Calculated properties

1. Dy3 Na4 Se8 Tm1 in R3̄m: r2SCAN+rVV10 electron effective mass in the ab plane 0.48 m_e, conduction-band effective mass along c 0.71 m_e
2. Au1 Bi1 Cu4 in F4̄3m: r2SCAN optical reflectivity R at 450 nm 58 %, optical reflectivity R at 550 nm 63 %, optical reflectivity R at 633 nm 66 %, optical reflectivity R at 650 nm 66 %